Simulation summary

Rb2Cd3SnP4 (P-3m1, No. 164), (02-21)-oriented surface | HSE06, as a correction to r2SCAN+rVV10 | surface IP (HSE06, most stable facet) 3.75 eV | surface HSE06 electron affinity 2.77 eV